r2SCAN run on orthorhombic Al2Fr2As2O7 [Imm2, #44] finished: ΔH_f = -2.29 eV/atom